DFT results

Formula & Symmetry & observed & Theory & E$_{hull}$ [meV per atom] & Energy of cohesion [eV per atom] & Total density of states (TDOS) at E$_F$ [per eV per atom] & Band value of the electronic specific heat coefficient [mJ/(mol K²)] & Theoretical density [g cm⁻³] \\
\hline
MoCoZn & I4mm, No. 107 & - & r2SCAN meta-GGA & 90 & 3.89 & 0.38 & 2.70 & 9.20 \\
chromium heminitride (Cr2N) & P$\bar{3}$1m, No. 162 & cohesive energy = 4.78 eV per atom (hexagonal, atomization enthalpy at 298 K, thermochemical cycle), density = 6.51 g/cm³ (X-ray density) & r2SCAN meta-GGA & 138 & 4.36 & 0.42 & 2.97 & 6.36 \\